rhombohedral Sn$_{3}$Co$_{2}$Te$_{3}$ in R-3, rhombohedral / r²SCAN / shear elastic modulus: 56.1 GPa / Young modulus: 136 GPa / Poisson's ratio ν: 0.22 / crystallographic density D$_{x}$: 7.46 g/cm^3 / incompressibility K: 79.7 GPa / universal elastic anisotropy index: 0.21 [experiment: CoSn1.5Te1.5 (alloy, trigonal, R-3): density = 7.5 g/cm³ (calculated from X-ray cell)]
post-perovskite SnCaO$_{3}$, at 600 K / r²SCAN / lattice contribution to the thermal conductivity parallel to a: 8.7 W/mK / lattice thermal conductivity along the b axis: 3.6 W/mK / lattice thermal conductivity along the c axis: 5.8 W/mK
tetragonal PbSr$_{3}$Cl$_{8}$ in I4/mmm, tetragonal / r²SCAN with spin–orbit coupling / E$_{g}$ (r2SCAN+SOC): 3.94 eV
monoclinic Li$_{3}$TaO$_{4}$(001)/trigonal BaMg$_{2}$Bi$_{2}$(0001) junction / r²SCAN+rVV10 with HSE06 band edges / barrier height for holes going from Li$_{3}$TaO$_{4}$ to BaMg$_{2}$Bi$_{2}$: -5.03 eV / barrier height for electrons going from BaMg$_{2}$Bi$_{2}$ to Li$_{3}$TaO$_{4}$: 0.56 eV